First-principles data

1. ordered Zn0.5Cd0.5Ga2O4 [F-43m]: GGA-PBEsol volume of the conventional unit cell 614.8 Å³, number of atoms in the cell 56, volume per atom 10.98 Å³
2. PbSe [Pm-3m]: DFT-LDA unit cell volume (Z = 1) 49.17 Å³
3. Ta1 W2 [I4/mmm]: r²SCAN cell volume (6 atoms) 98.88 Å³
4. I6 In1 Li1 Rb2 [I4]: r2SCAN+rVV10 unit cell volume 782.4 Å³, number of formula units Z 2
5. Al1 Li1 Te2 [Pna21]: r2SCAN+rVV10 volume of the unit cell 476.3 Å³, number of formula units Z 4, volume per atom 29.77 Å³
6. C3 N1 V2 Zr2 [R-3m]: r²SCAN cell volume (hexagonal axes, 24 atoms) 257.7 Å³
7. TiOBr [Pmmn]: HSE06+D3 unit cell volume 108.4 Å³, number of atoms in the cell 6, volume per atom 18.07 Å³
8. Bi12HfO20 [I23]: r²SCAN unit cell volume (Z = 2) 1079 Å³, volume per atom 16.35 Å³
9. B6 La1 [Pm-3m]: PET-OMat-S (machine-learned potential) unit cell volume 71.73 Å³, number of formula units Z 1
10. InAl7N8 [P4/mmm]: MACE-MPA-0 (machine-learned potential) unit cell volume (16 atoms) 145.5 Å³
11. Ca1 Li1 Sb1 [F-43m]: r²SCAN unit cell volume 358.4 Å³, number of atoms in the cell 12
12. Hg1 Pb1 Te2 [P4/mmm]: PET-OMat-S (machine-learned potential) conventional cell volume 130.2 Å³, number of atoms in the cell 4, volume per atom 32.54 Å³